Calculated properties

L12 Mn3Ge (Pm-3m)
functional: DFT-PBE
magnetic moment: 1.47 μB per formula unit

BeAl2SnN4 (Pmn21)
functional: DFT-r2SCAN
magnetic moment: 0.00 μB per formula unit

NbAu2 (P6/mmm)
functional: DFT-r2SCAN
magnetic moment: 0.00 μB per formula unit

LuYCl6 (R-3)
functional: r2SCAN0
magnetic moment: 0.00 μB per formula unit

MnFe5 (P2/m)
functional: DFT-HSE06
remark: another spin order may be lower
magnetic moment: 18.38 μB per formula unit

CoPd3 (P4/nmm)
functional: r2SCAN+rVV10
remark: another spin order may be lower
magnetic moment: 2.90 μB per formula unit

MoTcP2 (P-6m2)
functional: DFT-r2SCAN
magnetic moment: 0.00 μB per formula unit

Zr5Pb3 (P63/mcm)
functional: DFT-PBE
magnetic moment: 0.00 μB per formula unit

MgPdV2O6 (P1)
functional: r2SCAN+U
magnetic moment: 2.0 μB per formula unit

MnTi3V2(PO4)6 (R3)
functional: r2SCAN+U
magnetic moment: 1.00 μB per formula unit

CdCu3SnSiO8 (R3m)
functional: r2SCAN+D3(BJ)-ATM
remark: another spin order may be lower
magnetic moment: 3.00 μB per formula unit

AcO (R3m)
functional: r2SCAN+rVV10
remark: the magnetic order is undecided
magnetic moment: 0.07 μB per formula unit

Ni2Ir (Immm)
functional: DFT-r2SCAN
magnetic moment: 2.4 μB per formula unit

Ba2WS5 (P21/c)
functional: r2SCAN+rVV10
magnetic moment: 0.00 μB per formula unit

TiTa3O6 (P6322)
functional: r2SCAN+U
remark: the magnetic order is undecided
magnetic moment: 1.0 μB per formula unit

Ag2PbBr4 (I4/mmm)
functional: DFT-r2SCAN
magnetic moment: 0.00 μB per formula unit